Computed values

Crystal; Symmetry; Theory; Result
monoclinic Mg3TiSe5; C2/c; r2SCAN+rVV10; "conventional cell volume 770.0 Å³; number of formula units Z 4"
tetragonal PbCd3Se4; I-42m; PBEsol; "conventional cell volume 490.7 Å³; number of formula units Z 2"
orthorhombic NiCu3; Cmme; PET-OMat-S (machine-learned potential); "conventional cell volume (16 atoms) 185.0 Å³; volume per atom 11.56 Å³"
Lu; P63/mmc; r2SCAN; "conventional cell volume (2 atoms) 58.22 Å³; volume per atom 29.11 Å³"
tetragonal Sr2HfSnO6; I4/m; PET-OMat-S (machine-learned potential); conventional cell volume (20 atoms) 276.4 Å³
Sc4Rh5Al; P4/mmm; r2SCAN; "conventional cell volume 158.6 Å³; number of atoms in the cell 10; volume per atom 15.86 Å³"
tetragonal Rb2Li2SeS; P4mm; r2SCAN+rVV10; "conventional cell volume 147.4 Å³; number of atoms in the cell 6"
monoclinic Sc2BiTe; C2/m; HSE06; conventional cell volume (8 atoms) 208.0 Å³
trigonal CsLiHgF6; P312; HSE06; "conventional cell volume 171.8 Å³; number of formula units Z 1; volume per atom 19.09 Å³"
tetragonal Re2Al; I4/mmm; r2SCAN; "conventional cell volume 85.15 Å³; number of atoms in the cell 6"
Ba4N2FBr; R-3m; LDA; conventional cell volume (hexagonal axes, 24 atoms) 581.3 Å³
tetragonal Cs2AuBr4; P4/mmm; r2SCAN+rVV10; "conventional cell volume 288.8 Å³; number of formula units Z 1; volume per atom 41.26 Å³"